When CuGa5Te8 (P-42m) (evaluated at temperature T = 600 K) is calculated with r2SCAN+rVV10, the frequency below which phonons contribute 50% of κL in 100 nm grains is 38 cm⁻¹ and the frequency below which phonons contribute 90% of κL in 100 nm grains is 72 cm⁻¹.
When Ba2BiFeO6 (Fm-3m) (evaluated at temperature T = 300 K) is calculated with r2SCAN+U, the frequency below which phonons contribute 50% of κL in 100 nm grains is 103 cm⁻¹ and the frequency below which phonons contribute 90% of κL in 100 nm grains is 293 cm⁻¹.
We ran r2SCAN meta-GGA on wurtzite ZnS (P63mc) (evaluated at temperature T = 300 K) and found that its frequency below which phonons contribute 50% of κL in 100 nm grains is 75 cm⁻¹ and its frequency below which phonons contribute 90% of κL in 100 nm grains is 143 cm⁻¹.
When Na14Mn2O9 (P-3) (evaluated at temperature T = 300 K) is calculated with r2SCAN+U, the frequency below which phonons contribute 50% of κL in 100 nm grains is 68 cm⁻¹ and the frequency below which phonons contribute 90% of κL in 100 nm grains is 176 cm⁻¹.
When ScGaO3 (P63cm) (evaluated at temperature T = 600 K) is calculated with r2SCAN meta-GGA, the frequency below which phonons contribute 50% of κL in 100 nm grains is 97 cm⁻¹ and the frequency below which phonons contribute 90% of κL in 100 nm grains is 250 cm⁻¹.
When TiGeO4 (I-4m2) (at 600 K) is calculated with r2SCAN meta-GGA, the frequency below which phonons contribute 50% of κL in 100 nm grains is 135 cm⁻¹ and the frequency below which phonons contribute 90% of κL in 100 nm grains is 351 cm⁻¹.
We ran r2SCAN meta-GGA on Ba2HfTiO6 (P4mm) (evaluated at temperature T = 300 K) and found that its frequency below which phonons contribute 50% of κL in 100 nm grains is 114 cm⁻¹ and its frequency below which phonons contribute 90% of κL in 100 nm grains is 323 cm⁻¹.
We ran r2SCAN+U on Mn2SnO4 (Imma) (evaluated at temperature T = 600 K) and found that its frequency below which phonons contribute 50% of κL in 100 nm grains is 75 cm⁻¹ and its frequency below which phonons contribute 90% of κL in 100 nm grains is 216 cm⁻¹.
When La2YScSe6 (P21/c) (evaluated at temperature T = 600 K) is calculated with r2SCAN+rVV10, the frequency below which phonons contribute 50% of κL in 100 nm grains is 48 cm⁻¹ and the frequency below which phonons contribute 90% of κL in 100 nm grains is 173 cm⁻¹.
When ZnSe (R3m) (evaluated at temperature T = 300 K) is calculated with r2SCAN meta-GGA, the frequency below which phonons contribute 50% of κL in 100 nm grains is 68 cm⁻¹ and the frequency below which phonons contribute 90% of κL in 100 nm grains is 122 cm⁻¹.
We ran r2SCAN meta-GGA on Sm2(CN2)3 (C2/m) (evaluated at temperature T = 300 K) and found that its frequency below which phonons contribute 50% of κL in 100 nm grains is 81 cm⁻¹ and its frequency below which phonons contribute 90% of κL in 100 nm grains is 172 cm⁻¹.
When Na3Mg2UTe6 (C2/m) (evaluated at temperature T = 300 K) is calculated with r2SCAN+rVV10, the frequency below which phonons contribute 50% of κL in 100 nm grains is 38 cm⁻¹ and the frequency below which phonons contribute 90% of κL in 100 nm grains is 76 cm⁻¹.
We ran r2SCAN+U on MnSe2O5 (Pbcn) (evaluated at temperature T = 300 K) and found that its frequency below which phonons contribute 50% of κL in 100 nm grains is 51 cm⁻¹ and its frequency below which phonons contribute 90% of κL in 100 nm grains is 183 cm⁻¹.
We ran r2SCAN meta-GGA on monoclinic NdAl3(BO3)4 (C2/c) (evaluated at temperature T = 300 K) and found that its frequency below which phonons contribute 50% of κL in 100 nm grains is 134 cm⁻¹ and its frequency below which phonons contribute 90% of κL in 100 nm grains is 328 cm⁻¹.
When MgB2O4 (Pbcn) (evaluated at temperature T = 600 K) is calculated with r2SCAN meta-GGA, the frequency below which phonons contribute 50% of κL in 100 nm grains is 348 cm⁻¹ and the frequency below which phonons contribute 90% of κL in 100 nm grains is 930 cm⁻¹.
We ran r2SCAN+U on 2H-CuFeO2 (P63/mmc) (evaluated at temperature T = 600 K) and found that its frequency below which phonons contribute 50% of κL in 100 nm grains is 111 cm⁻¹ and its frequency below which phonons contribute 90% of κL in 100 nm grains is 271 cm⁻¹.
When Ba6AsP3 (R3) (evaluated at temperature T = 600 K) is calculated with r2SCAN+rVV10, the frequency below which phonons contribute 50% of κL in 100 nm grains is 31 cm⁻¹ and the frequency below which phonons contribute 90% of κL in 100 nm grains is 95 cm⁻¹.
We ran r2SCAN+rVV10 on CsTlY2S4 (P-6m2) (at 600 K) and found that its frequency below which phonons contribute 50% of κL in 100 nm grains is 96 cm⁻¹ and its frequency below which phonons contribute 90% of κL in 100 nm grains is 157 cm⁻¹.
When BaCo3O6 (C2/m) (evaluated at temperature T = 300 K) is calculated with r2SCAN+U, the frequency below which phonons contribute 50% of κL in 100 nm grains is 217 cm⁻¹ and the frequency below which phonons contribute 90% of κL in 100 nm grains is 362 cm⁻¹.
We ran r2SCAN meta-GGA on hexagonal TbInO3 (P63cm) (evaluated at temperature T = 600 K) and found that its frequency below which phonons contribute 50% of κL in 100 nm grains is 69 cm⁻¹ and its frequency below which phonons contribute 90% of κL in 100 nm grains is 144 cm⁻¹.
When KPO2NH (R-3) (evaluated at temperature T = 300 K) is calculated with r2SCAN meta-GGA, the frequency below which phonons contribute 50% of κL in 100 nm grains is 51 cm⁻¹ and the frequency below which phonons contribute 90% of κL in 100 nm grains is 118 cm⁻¹.
When MgWO4 (C2/c) (evaluated at temperature T = 300 K) is calculated with r2SCAN+rVV10, the frequency below which phonons contribute 50% of κL in 100 nm grains is 73 cm⁻¹ and the frequency below which phonons contribute 90% of κL in 100 nm grains is 334 cm⁻¹.
We ran r2SCAN meta-GGA on Y2Si4CN6 (P21/c) (evaluated at temperature T = 600 K) and found that its frequency below which phonons contribute 50% of κL in 100 nm grains is 171 cm⁻¹ and its frequency below which phonons contribute 90% of κL in 100 nm grains is 614 cm⁻¹.